Calculated properties

monoclinic Ga$_2$O$_3$, $\mathrm{S_{O}}$–$\mathrm{Ga_{i}}$ center by HSE06 (remark: S_O–Ga_i(+7) may not be converged) => net spin magnetic moment m$_s$ at defect charge +7 0 μ_B
c-BN, $\mathrm{Mg_{B}}$–$\mathrm{V_{B}}$ center by HSE06 (remark: Mg_B–v_B(0) can rearrange into a lower defect; Mg_B–v_B can rearrange into a lower defect) => net spin magnetic moment m$_s$ at defect charge 0 2 μ_B